We ran r2SCAN+DMFT at 600 K with a fixed double counting on Al3 Co1 Cr4 in P4/mmm (double counting: fixed, bands: r2scan, kelvin: 600) and found that its proportion of states on the magnetic ions at the poorer edge of the DMFT band gap, defined as 0 if the gap is absent or set by a broad band is 0.00 %.